Computed values

Calculations on RbYNiCl6 (P312) with r2SCAN+U+rVV10 yield a Ni magnetic moment of 1.69 μB and a Cl magnetic moment of 0.04 μB.

With r²SCAN, we obtain for Sc2FeCo5B2 (P4/mbm) a Sc magnetic moment of -0.20 μB, a Fe magnetic moment of 3.10 μB and a B magnetic moment of -0.05 μB.

Calculations on UY3Cs3Se8 (R-3m) with r2SCAN+rVV10 yield a U magnetic moment of 1.98 μB.

With r²SCAN, we obtain for Ga2ZnRu4Sc (P4/mmm) a Sc magnetic moment of -0.07 μB and a Ru magnetic moment of 0.49 μB.

With r²SCAN, we obtain for ZnNi14Mn (Amm2) a Mn magnetic moment of 3.53 μB and a Zn magnetic moment of -0.03 μB.

Calculations on Cr2Mo2Ti (Cmcm) with r²SCAN yield a Ti magnetic moment of -0.27 μB.

Calculations on Ni4Co15Fe (P4/mmm) with r²SCAN yield a Fe magnetic moment of 2.91 μB.

With r²SCAN, we obtain for Zn3Cu2Ni (P4/mmm) a Ni magnetic moment of 0.14 μB.